Calculated properties

| Formula | Symmetry | Theory | Al 3p PDOS per atom integrated over occupied states | Occupied Al 3p band center relative to the Fermi level [eV] |
|---|---|---|---|---|
| Zn2Ga3Al6 | R-3m | r2SCAN meta-GGA | 2.2 | -4.67 |